Simulation summary

| formula | symmetry | functional | remark | result |
|---|---|---|---|---|
| Ni2CuRbS4 | C2/m, no. 12 | DFT (r2SCAN) | - | volume of the conventional unit cell 372.8 Å³; number of atoms in the cell 16 |
| Y2NO | C2/m | hybrid DFT (HSE06) | - | volume of the conventional unit cell (Z = 2) 112.6 Å³ |
| Y6InC2Pb | P4/mmm, no. 123 | PET-OMAD-S (machine-learned potential) | - | volume of the conventional unit cell (Z = 1) 229.9 Å³ |
| ZnTiRh2 | Fm-3m | DFT (r2SCAN) | - | volume of the conventional unit cell (16 atoms) 220.9 Å³ |
| Ir3La | R-3m, no. 166 | r2SCAN+rVV10 | - | volume of the conventional unit cell (hexagonal axes) 660.2 Å³; number of formula units Z 9 |
| PdNb2 | P4/nmm, no. 129 | PET-OMAD-S (machine-learned potential) | - | volume of the conventional unit cell 99.69 Å³; number of formula units Z 2; volume per atom 16.62 Å³ |
| HfTi3AuZn | Cm | PET-OMat-S (machine-learned potential) | - | volume of the conventional unit cell 212.6 Å³; number of atoms in the cell 12; volume per atom 17.72 Å³ |
| TiHI | P6_3/mmc, no. 194 | DFT (LDA) | doubtful | volume of the conventional unit cell (Z = 2) 129.0 Å³ |